NbAs (space group I41md); DFT (r2SCAN); averaged Nb self-IFC: 240 N/m; averaged As self-IFC: 206 N/m
C₁₁H₉NO₂Se (space group P1̄); hybrid DFT (HSE06); calculated smallest direct band-gap energy E_g,dir: 4.91 eV; calculated E_gap with SO coupling: 4.85 eV
Ag (111)/1L-BiOBr junction; r2SCAN+rVV10; work per unit area to rigidly separate the interface: 0.407 J m-2; interfacial spacing: 2.97 Å; work function Φ of the contact: 4.57 eV; change in vacuum level upon adsorption of the 2D material: -0.192 eV
Fe₂(SeO₃)₃ (space group P6₃/m); hybrid DFT (HSE06); maximum magnitude of the atomic-sphere moment μ(Fe): 4.00 μB
ordered Ba₀.₅Ca₀.₅I₂ (space group P2/c); r2SCAN+rVV10; net spin moment: 0.00 μB per atom
Rb₃Co(NO₃)Cl₄ (space group Pnma); r2SCAN+U; size of the N NMR quadrupolar coupling C_Q: 0.050 MHz; frequency of the uppermost N NQR line: 0.041 MHz
Mg2CdF6 (space group P42/mnm); DFT-PBEsol; bulk modulus B_0: 93 GPa
Rh₂ZnIn (space group Fm3̄m); DFT (r2SCAN); atomic volume: 14.9 Å³ per atom